Calculations on LaYRhGa in Amm2 with DFT (r2SCAN) (remark: metallic, and in good metals electrons carry most of the heat) yield a bulk over shear modulus of 2.86, a longitudinal sound speed of 3.94 km/s, a transverse sound speed of 1.93 km/s, a mean sound speed of 2.17 km/s, a Debye temperature of 223 K and a minimum lattice thermal conductivity of 0.52 W/(m K).

With DFT (r2SCAN), we obtain for Pt9Sn2Sb in P4/mmm (remark: metallic, and in good metals electrons carry most of the heat) a bulk over shear modulus of 4.16, a longitudinal sound speed of 4.02 km/s, a transverse sound speed of 1.71 km/s, a mean sound speed of 1.94 km/s, a Debye temperature of 227 K and a minimum lattice thermal conductivity of 0.64 W/(m K).

Calculations on LiC5H3O4N2·H2O in P1 with r2SCAN+rVV10 yield a bulk over shear modulus of 2.29, a longitudinal sound speed of 5.00 km/s, a transverse sound speed of 2.63 km/s, a mean sound speed of 2.94 km/s, a Debye temperature of 419 K and a minimum lattice thermal conductivity of 1.3 W/(m K).

With DFT (r2SCAN), we obtain for Ag2AlS3 in Imm2 (remark: metallic, and in good metals electrons carry most of the heat) a bulk over shear modulus of 4.17, a longitudinal sound speed of 4.41 km/s, a transverse sound speed of 1.88 km/s, a mean sound speed of 2.12 km/s, a Debye temperature of 227 K and a minimum lattice thermal conductivity of 0.58 W/(m K).

Calculations on Sc2Pt9Sb in P4/mmm with DFT (r2SCAN) (remark: metallic, and in good metals electrons carry most of the heat) yield a bulk over shear modulus of 2.84, a longitudinal sound speed of 4.31 km/s, a transverse sound speed of 2.11 km/s, a mean sound speed of 2.37 km/s, a Debye temperature of 280 K and a minimum lattice thermal conductivity of 0.75 W/(m K).

With r2SCAN+U, we obtain for NiNbO4 in I41md a bulk over shear modulus of 2.14, a longitudinal sound speed of 7.29 km/s, a transverse sound speed of 3.91 km/s, a mean sound speed of 4.37 km/s, a Debye temperature of 590 K and a minimum lattice thermal conductivity of 1.7 W/(m K).

Calculations on BaCoSn3 in I4mm with DFT (r2SCAN) (remark: metallic, and in good metals electrons carry most of the heat) yield a bulk over shear modulus of 1.63, a longitudinal sound speed of 3.74 km/s, a transverse sound speed of 2.17 km/s, a mean sound speed of 2.41 km/s, a Debye temperature of 244 K and a minimum lattice thermal conductivity of 0.52 W/(m K).

Calculations on RbKTe2 in P-62m with r2SCAN+rVV10 yield a bulk over shear modulus of 2.14, a longitudinal sound speed of 2.61 km/s, a transverse sound speed of 1.40 km/s, a mean sound speed of 1.56 km/s, a Debye temperature of 131 K and a minimum lattice thermal conductivity of 0.24 W/(m K).